When the (100) surface of Ba2FeTaO6 [Fm-3m] (ending in half a plane of Ba2O2 over FeTaO4, from the bulk band edges) is calculated with r2SCAN+U, the surface ionization potential (IP) is 4.08 eV.

We ran AM05 on Zr2TeSe [P-6m2] and found that its density of states N(E) averaged over approximately E<sub>F</sub> ± 0.2 eV is 0.350 states/eV per atom and its mean Fermi velocity ⟨v<sub>F</sub>⟩ is 3.635 10⁵ m/s.